At the GFN1-xTB (tight binding) level, In$_{4}$P$_{2}$AsSb [I$\bar{4}$2m, no. 121] shows a unit cell volume of 457.3 Å³, a number of atoms in the cell of 16 and a volume per atom of 28.58 Å³.

At the r2SCAN level, Li$_{5}$W$_{7}$Si$_{4}$N$_{18}$ [P3m1, no. 156] shows a cell volume (Z = 1) of 340.0 Å³.

At the r²SCAN+rVV10 level, MnSnS$_{2}$ [C2/c, no. 15] shows a unit cell volume of 361.4 Å³ and a number of formula units Z of 4.

According to r2SCAN, CsY$_{2}$TlSe$_{4}$ [P$\bar{6}$m2, no. 187] has a unit cell volume (Z = 1) of 246.6 Å³ and a volume per atom of 30.82 Å³.

According to SG4, ScZr$_{2}$MgN [P4/mmm, no. 123] has a volume of the conventional unit cell (5 atoms) of 89.59 Å³.

According to MACE-MPA-0 (machine-learned potential), Zn2Ga2O5 [R3m] has a unit cell volume (hexagonal axes) of 308.4 Å³ and a number of formula units Z of 3.

According to PBEsol, PbHg$_{3}$Se$_{2}$Te$_{2}$ [Cm, no. 8] has a cell volume V of 506.1 Å³ and a number of formula units Z of 2.

At the PBE level, CaZnCr$_{4}$S$_{8}$ [F$\bar{4}$3m, no. 216] shows a unit cell volume of 1095 Å³ and a number of atoms in the cell of 56.

According to PBE+D4, AlN has a cell volume of 41.54 Å³ and a number of atoms in the cell of 4.

At the r2SCAN level, LuMnN$_{2}$ [I$\bar{4}$2d, no. 122] shows a unit-cell volume of 195.2 Å³, a number of formula units Z of 4 and a volume per atom of 12.20 Å³.

At the r2SCAN level, α-Pt$_{2}$Si shows a unit cell volume of 92.69 Å³ and a number of formula units Z of 2.

At the PBEsol level, BaAl2Se4 [I4/m] shows a conventional cell volume of 381.0 Å³ and a number of atoms in the cell of 14.

According to r2SCAN, Pb$_{2}$Cd$_{2}$SnTe$_{5}$ [R3m, no. 160] has a cell volume (hexagonal axes) of 945.9 Å³ and a number of atoms in the cell of 30.

At the r2SCAN level, La$_{4}$IrAg [F$\bar{4}$3m, no. 216] shows a unit cell volume (Z = 16) of 2849 Å³.

According to r2SCAN, BaPt$_{3}$ [R$\bar{3}$m, no. 166] has a volume of the conventional unit cell (hexagonal axes) of 295.6 Å³ and a number of formula units Z of 3.

At the PBEsol level, Ca$_{3}$Pt$_{2}$AuAs$_{3}$ [P$\bar{6}$m2, no. 187] shows a cell volume of 191.2 Å³, a number of formula units Z of 1 and a volume per atom of 21.24 Å³.

At the r2SCAN level, Au$_{2}$HgSiSTe$_{2}$Se [Cm, no. 8] shows a conventional cell volume of 440.8 Å³ and a number of atoms in the cell of 16.

At the PBE+D3(BJ) level, HfZrP2Cl2 [Pm] shows a conventional cell volume of 136.6 Å³, a number of formula units Z of 1 and a volume per atom of 22.77 Å³.

At the r2SCAN level, LiLaTl$_{2}$ [Fm$\bar{3}$m, no. 225] shows a volume of the conventional unit cell of 431.0 Å³, a number of formula units Z of 4 and a volume per atom of 26.94 Å³.

At the EAM (force field) level, Pd7Ni3 [C2/m] shows a conventional cell volume of 276.9 Å³ and a number of atoms in the cell of 20.

At the r²SCAN+rVV10 level, RbMn$_{2}$Be$_{2}$As$_{3}$ [P4mm, no. 99] shows a volume of the conventional unit cell of 159.0 Å³ and a number of atoms in the cell of 8.

According to r2SCAN, Sn$_{2}$Ge$_{2}$Si$_{3}$ [R3m, no. 160] has a unit cell volume (hexagonal axes, 42 atoms) of 1042 Å³.

At the HSE06 level, BaSrHfS$_{4}$ [Cmmm, no. 65] shows a cell volume V of 747.6 Å³, a number of formula units Z of 4 and a volume per atom of 26.70 Å³.

According to PBE, hcp Ir has a conventional cell volume of 29.07 Å³ and a number of atoms in the cell of 2.